Calculated properties

With DFT-r2SCAN, we obtain for InSnSb [P6_3mc] a volume of the unit cell (6 atoms) of 179.6 Å³. With PET-OMAD-S (machine-learned potential), we obtain for SrPdSi3 [I4mm] a volume of the unit cell (10 atoms) of 181.8 Å³.